Calculated properties

- potassium iodoplatinate (#128): r²SCAN+rVV10 volume of the conventional unit cell 665.8 Å³, number of atoms in the cell 18
- RbLi2BiI6 (#148): r²SCAN+rVV10 cell volume (hexagonal axes, Z = 3) 1262 Å³
- Ba4MgSn (P4/mmm): r2SCAN unit cell volume (6 atoms) 294.7 Å³, volume per atom 49.11 Å³
- ordered Hf0.5Zr0.5C (#194): PBEsol unit cell volume 99.74 Å³, number of atoms in the cell 8
- ZnCd2Te3 (#36): PET-MAD-S 1.6 (machine-learned potential) unit cell volume (24 atoms) 787.0 Å³
- TiAuZnAl (Pmmm): LDA unit-cell volume (Z = 1) 59.32 Å³
- ullmannite-type IrSbSe (P213): r2SCAN unit cell volume 241.7 Å³, number of formula units Z 4, volume per atom 20.14 Å³
- O3-type sodium ferrite: r2SCAN unit cell volume (hexagonal axes) 126.4 Å³, number of formula units Z 3
- Rb2CdSbH (#11): r2SCAN unit cell volume (Z = 2) 347.1 Å³, volume per atom 34.71 Å³
- ZrGeTe4 (#36): r²SCAN+D4 cell volume (24 atoms) 729.1 Å³
- Ba2TeS (#123): r²SCAN+rVV10 unit cell volume 153.1 Å³, number of formula units Z 1
- Tb3Co11B4 (#191): PBE cell volume 213.8 Å³, number of atoms in the cell 18
- Ga2AlBAs4 (#156): GFN1-xTB (tight binding) unit cell volume (8 atoms) 164.9 Å³, volume per atom 20.61 Å³
- ordered Mg2Si0.5Ge0.5 (#123): PBE unit-cell volume (6 atoms) 130.2 Å³, volume per atom 21.71 Å³
- BaCa2ScTi2O9 (#164): rMS-RPBEl unit cell volume 193.8 Å³, number of atoms in the cell 15
- MoRu3 (P-6m2): PBE unit cell volume (Z = 1) 56.92 Å³, volume per atom 14.23 Å³
- L12 PdAu3 (#221): r2SCAN cell volume V (Z = 1) 67.28 Å³
- Ba2FeAg (R3m): MACE-MPA-0 (machine-learned potential) volume of the conventional unit cell (hexagonal axes, 12 atoms) 481.7 Å³, volume per atom 40.14 Å³
- PtIrGe2 (#26): PBEsol unit cell volume 125.9 Å³, number of atoms in the cell 8, volume per atom 15.74 Å³
- Mg2Hg4Se3Te3 (#156): MACE-MPA-0+D3(BJ) (machine-learned potential) unit cell volume (Z = 1) 377.7 Å³
- sodium hexafluorophosphate (#163): r2SCAN unit-cell volume (16 atoms) 197.3 Å³
- Sb2S3 (P-1): LDA unit-cell volume (Z = 4) 510.2 Å³, volume per atom 25.51 Å³
- RbAgSiF6 (P312): HSE06 volume of the unit cell (9 atoms) 160.6 Å³, volume per atom 17.84 Å³
- Sc2ZrO5 (#2): LDA cell volume 359.4 Å³, number of atoms in the cell 32, volume per atom 11.23 Å³
- β-MoSi2 (P6222): HSE06 unit cell volume 118.5 Å³, number of atoms in the cell 9
- irarsite (IrAsS) (#198): HSE06 unit cell volume (Z = 4) 193.3 Å³, volume per atom 16.11 Å³
- K2PbH2S3 (#1): r²SCAN+rVV10 unit-cell volume 188.5 Å³, number of formula units Z 1
- AgGaTe2 (I4/mcm): PBEsol volume of the conventional unit cell 396.9 Å³, number of atoms in the cell 16
- BaAl4 (#139): PBEsol volume of the conventional unit cell (Z = 2) 230.3 Å³
- RbAsH2 (Imm2): r2SCAN unit cell volume (Z = 2) 196.2 Å³
- Pt16BiP (#12): PET-OMat-S (machine-learned potential) unit-cell volume 584.9 Å³, number of atoms in the cell 36
- AlBAs2 (C2/m): rev-vdW-DF2 volume of the conventional unit cell (Z = 4) 294.9 Å³